DFT results

Formula	Symmetry	Case	Method	Remark	Result	measured
Sn₂GeRuS₄	Cc	-	r2SCAN	-	bulk modulus K 63 GPa	-
film of MgB₂ on Si (110)	-	-	r²SCAN with HSE06 band edges	this method failed its lab check	n-type SBH 0.67 eV; p-type SBH 0.45 eV	-
Ti2Al	I4/mmm	Pb substituting for Al, 1 in 9	HSE06	-	average DOS within approximately ±0.4 eV of the Fermi level 0.584 states/eV per atom	-
low cristobalite (SiO₂)	-	(001)-plane biaxial strain: +1%, cell clamped out of plane	G0W0+BSE	-	electron–hole binding energy of the lowest direct excitonic state 1.318 eV; BSE refractive index at 589 nm 1.466	unstrained SiO2 (low-cristobalite, P41212): refractive index 1.484 (at 589 nm, 298 K, synthetic, mean index, white light, immersion); unstrained SiO2 (α-quartz, P3121): exciton binding energy 0.6 eV (single crystal, approximate, absorption edge minus first exciton peak)
Cu₃RuO₅	P1̄	-	r2SCAN	the magnetic order is undecided	maximum magnetic moment on an individual atom 1.15 Bohr magnetons; saturation magnetic polarisation Js 0.00 T; Fermi-level spin polarization magnitude 0.00 %; energy change from FM to the most stable non-FM ordering -41 meV per magnetic atom	-
V₆Ni₃Pt	Amm2	-	SOGGA	-	E_form -0.24 eV per atom	-
Ba2CaPaO6	P21/c	-	r2SCAN	-	atomic volume 16.8 Å³ per atom	-
SrGaAlTe₄	P4/nbm	-	G0W0 with spin-orbit coupling	-	calculated band gap 1.81 eV	-
zinc-blende Si₀.₅Ge₀.₅	-	V_Si-Sb_Si complex, ordered alloy	HSE06	Sb_Si–v_Si(+1) can rearrange into a lower defect; Sb_Si–v_Si can rearrange into a lower defect	total magnetisation (charge state +1) 0 Bohr magnetons	-
SrZnGe	P6₃/mmc	-	r2SCAN	-	reflectance dip wavelength 440 nm; reflectance R(λ_dip) 32 %	-
Rb4SeSO6	P3m1	-	r²SCAN+D3(BJ)	-	average ε∞ 2.518; n∞ (orientational average) 1.587; birefringence Δn (ne − no) -0.040	-
C49 ZrSi₂	-	(131) facet	r2SCAN	-	surface energy per unit area 1.62 J/m^2	-
WIrB₄	P6̄m2	-	r2SCAN	-	E_form -0.24 eV per atom	-
Sr3RuO6	R-3	at 600 K	r2SCAN	-	cubic anharmonic force as a percentage of the harmonic force at classical thermal displacements 23; percent of heat-carrying phonon scattering due to four-phonon processes 8; percentage of lattice thermal conductivity from wave-like tunnelling 19	-
MgNiF₄	Cmmm	-	r²SCAN+U shifted to the HSE06 gap	-	static index of refraction (electronic only) 1.46; clamped-ion dielectric permittivity ε(∞) 2.14; refractive index n (λ = 589 nm) 1.47; Δn(λ → ∞) 0.026; double refraction for 589 nm light 0.028; Abbe value 89	-
LaRu2C2	Fddd	-	r2SCAN	-	absorptive part of the interband relative permittivity at 3 eV 16; absorptive part of the interband relative permittivity at 5 eV 10	-